DFT results

formula  space group  system  theory  specific surface energy [J/m^2]
ZrInSn  I41/amd  (118) surface  r²SCAN  0.8